First-principles data

[HSE06] RbCuPuS₃ (space group Cmcm, no. 63): calculated direct gap Eg^dir = 1.56 eV
[HSE06] hawleyite (cadmium monosulfide): calculated direct gap Eg^dir = 2.11 eV, calculated band gap in the presence of spin-orbit coupling = 2.09 eV; vs experimental value: band gap = 2.4 eV (sphalerite), band gap = 2.42 eV (sphalerite, 298 K)